* Y6P2Se3S (C2/m): r²SCAN hull distance 3 meV per atom, atomization energy per atom 5.59 eV per atom, Fermi-level density of states 0.31 per eV per atom, band value of the electronic specific heat coefficient 8.6 mJ/(mol K²), density 5.16 g/cm³
* K2NiF4-type Rb2MgF4 (I4/mmm): r²SCAN heat capacity Cv at 50 K 39.9 J/(mol K), heat capacity Cv at 100 K 89.6 J/(mol K), heat capacity Cv at 200 K 138.6 J/(mol K), heat capacity Cv at 298 K 156.1 J/(mol K), heat capacity Cv at 600 K 169.4 J/(mol K), heat capacity Cv at 1000 K 172.9 J/(mol K)
* ordered NiGe0.75Si0.25 (P21/m): r²SCAN hull distance 21 meV per atom, atomization energy per atom 4.67 eV per atom, Fermi-level density of states 0.27 per eV per atom, band value of the electronic specific heat coefficient 1.28 mJ/(mol K²), density 7.71 g/cm³
* Nb2AlC (P63/mmc), fixed Zr2AlC cell: PBEsol+DMFT γ 4.880 mJ/(mol K²); vs experimental value: unstrained Nb2AlC (MAX phase, P63/mmc): Sommerfeld coefficient = 6 mJ/(mol K²) (low-temperature heat capacity)